Calculated properties

1. C12H7LaN2O7 (space group Cc): r2SCAN+rVV10 average Bader volume of La 18.6 Å³, average Bader volume of C 8.5 Å³, average Bader volume of O 16.5 Å³, average Bader volume of N 12.2 Å³, average Bader volume of H 4.3 Å³
2. NiRhCuIn (space group F-43m): DFT (r2SCAN) average Bader volume of Ni 12.5 Å³, average Bader volume of Rh 16.8 Å³, average Bader volume of Cu 11.8 Å³, average Bader volume of In 14.3 Å³
3. triclinic Rb2VTe2S (space group P-1, triclinic): r2SCAN+rVV10 average Bader volume of Rb 30.1 Å³, average Bader volume of V 11.7 Å³, average Bader volume of Te 56.6 Å³, average Bader volume of S 34.8 Å³
4. orthorhombic La2NiCu3 (space group Pmm2, orthorhombic): DFT (r2SCAN) average Bader volume of La 22.5 Å³, average Bader volume of Ni 19.0 Å³, average Bader volume of Cu 19.1 Å³